Calculated properties

* Br₆CaKV in C2/c: r2SCAN+U+rVV10 net magnetic moment 0.22 μB per atom
* Mg6MnO8 in Fm-3m: B3LYP net magnetic moment 0.20 μB per atom